DFT results

At the DFT (r2SCAN) level, La3MgGa2 (space group P4/mmm) shows an E_above_hull of 71 meV per atom, a cohesive energy of 3.65 eV atom⁻¹, an electronic DOS g(E_F) of 0.63 per eV per atom, a bare linear specific-heat coefficient γ_b of 8.94 mJ/(mol K²) and a density ρ of 5.65 g/cm^3.
According to r2SCAN, harmonic, at constant volume, BeSiP2 (space group I-42d) has a molar heat capacity at constant volume at 298 K (harmonic, r²SCAN) of 74.4 J/(mol K).
According to PBEsol+DMFT, HfFeIrZn (space group No. 216) (same cell size and shape as TiFeIrZn) has a Sommerfeld coefficient γ of 21.744 mJ/(mol K²).
According to DFT (r2SCAN), CaSc6Se8 (space group No. 225) has an E_above_hull of 56 meV per atom, a cohesive energy of 5.02 eV atom⁻¹, an electronic DOS g(E_F) of 0.38 per eV per atom, a bare linear specific-heat coefficient γ_b of 13.7 mJ/(mol K²) and a density ρ of 4.77 g/cm^3.
According to DFT (r2SCAN), NiRu3P4 (space group No. 6) has an E_above_hull of 50 meV per atom, a cohesive energy of 5.22 eV atom⁻¹, an electronic DOS g(E_F) of 0.27 per eV per atom, a bare linear specific-heat coefficient γ_b of 5.12 mJ/(mol K²) and a density ρ of 7.59 g/cm^3.
At the PET-OMAD-S (machine-learned potential) level, Mg2SnTe3 (space group Immm) shows a lowest zone-center optical phonon frequency (negative if imaginary) of 57.46 cm-1, an average linear thermal expansion coefficient at room temperature of 22.58 ppm/°C, a mode-averaged Grüneisen parameter at room temperature of 2.165, a heat capacity at room temperature under constant pressure of 151.92 J/(mol K) and a S_298.15 of 262.86 J/(mol K).
According to DFT (r2SCAN), Hf4CuC3 (space group No. 194) has an E_above_hull of 86 meV per atom, a cohesive energy of 7.33 eV atom⁻¹, an electronic DOS g(E_F) of 0.39 per eV per atom, a bare linear specific-heat coefficient γ_b of 7.36 mJ/(mol K²), a density ρ of 12.13 g/cm^3 and a heat of formation with spin-orbit effects included of -0.806 eV atom⁻¹.
According to DFT (r2SCAN), Sc2GaTe (space group No. 63) has an E_above_hull of 3 meV per atom, a cohesive energy of 4.31 eV atom⁻¹, an electronic DOS g(E_F) of 0.69 per eV per atom, a bare linear specific-heat coefficient γ_b of 6.48 mJ/(mol K²), a density ρ of 5.28 g/cm^3 and a heat of formation with spin-orbit effects included of -1.019 eV atom⁻¹.
According to DFT (r2SCAN), Ag9In4 with 7/36 substitution of Ag atoms by Au and 8/16 substitution of In atoms by Ga (remark: it fails the test of stability) has an excess volume relative to the pure elements of -4.73 %, a formation enthalpy of -0.0682 eV/atom and an energy above competing phases of 0.045 eV/atom.
According to DFT (r2SCAN), YbNiAl2 (space group No. 63) has an E_above_hull of 0.0 meV per atom, a cohesive energy of 4.05 eV atom⁻¹, an electronic DOS g(E_F) of 1.26 per eV per atom, a bare linear specific-heat coefficient γ_b of 11.84 mJ/(mol K²), a density ρ of 6.75 g/cm^3 and a heat of formation with spin-orbit effects included of -0.605 eV atom⁻¹.
According to DFT (r2SCAN), Ca2Pt2Si3 (space group No. 63) has an E_above_hull of 102 meV per atom, a cohesive energy of 5.07 eV atom⁻¹, an electronic DOS g(E_F) of 0.26 per eV per atom, a bare linear specific-heat coefficient γ_b of 4.27 mJ/(mol K²), a density ρ of 7.18 g/cm^3 and a heat of formation with spin-orbit effects included of -0.840 eV atom⁻¹.
According to PBEsol+DMFT, MoV4 (space group I4/m) has a Sommerfeld coefficient γ of 20.730 mJ/(mol K²).
At the r2SCAN+rVV10 level, amorphous Ge5Se29Te66 (remark: a learned potential made the glass) shows a vibrational contribution to the entropy at room temperature of 5.91 k_B per atom and a zero point energy E_ZP of 19.0 meV per atom.
According to PBEsol+DMFT, HfZrVSe6 (space group R3) has a Sommerfeld coefficient γ of 52.695 mJ/(mol K²).
At the PBEsol+DMFT level, ZrAlNi6 (space group No. 123) shows a Sommerfeld coefficient γ of 18.976 mJ/(mol K²).
According to PBEsol+DMFT, CoPt4 (space group I4/mmm) (+0.8% biaxial strain in the (001) plane) has a Sommerfeld coefficient γ of 58.75 mJ/(mol K²).
At the r2SCAN+U level, Sm2MnTiO6 (space group No. 14) shows a 50 K vibrational entropy of 15 J/(mol K), a 100 K vibrational entropy of 54 J/(mol K), a 200 K vibrational entropy of 139 J/(mol K), a 298 K vibrational entropy of 212 J/(mol K), a 600 K vibrational entropy of 366 J/(mol K) and a 1000 K vibrational entropy of 489 J/(mol K).
According to DFT (r2SCAN), CsNi(CN)2Br (space group No. 139) has a 50 K vibrational entropy of 41.3 J/(mol K), a 100 K vibrational entropy of 87.5 J/(mol K), a 200 K vibrational entropy of 158.2 J/(mol K), a 298 K vibrational entropy of 210.0 J/(mol K), a 600 K vibrational entropy of 312.2 J/(mol K) and a 1000 K vibrational entropy of 393.4 J/(mol K).
At the DFT (r2SCAN) level, Ba3In (space group No. 194) shows an E_above_hull of 58 meV per atom, a cohesive energy of 2.43 eV atom⁻¹, an electronic DOS g(E_F) of 0.43 per eV per atom, a bare linear specific-heat coefficient γ_b of 4.08 mJ/(mol K²) and a density ρ of 4.87 g/cm^3.
According to DFT (r2SCAN), TiV2Ga3 (space group No. 65) has an E_above_hull of 0.0 meV per atom, a cohesive energy of 4.15 eV atom⁻¹, an electronic DOS g(E_F) of 0.41 per eV per atom, a bare linear specific-heat coefficient γ_b of 5.82 mJ/(mol K²) and a density ρ of 6.77 g/cm^3.
At the PBEsol+DMFT level, TaRuAu(110) surface (space group No. 107) (11.7 Å thick film) shows a Sommerfeld coefficient γ of 5.286 mJ/(mol K²).
According to r2SCAN, harmonic, at constant volume, Zn7Ga24O4N26 (space group No. 44) has a molar heat capacity at constant volume at 298 K (harmonic, r²SCAN) of 1098 J/(mol K).
According to DFT (r2SCAN), RbY3F10 (space group No. 225) has a 50 K vibrational entropy of 25 J/(mol K), a 100 K vibrational entropy of 92 J/(mol K), a 200 K vibrational entropy of 238 J/(mol K), a 298 K vibrational entropy of 353 J/(mol K), a 600 K vibrational entropy of 578 J/(mol K) and a 1000 K vibrational entropy of 753 J/(mol K).
Experiment gives unstrained VC0.5 (alloy, orthorhombic, Pbcn) a Sommerfeld coefficient of 2.27 mJ/(mol K²). At the PBEsol+DMFT level, CV2 (space group No. 164) (+2% (11-20) biaxial strain) shows a Sommerfeld coefficient γ of 3.258 mJ/(mol K²).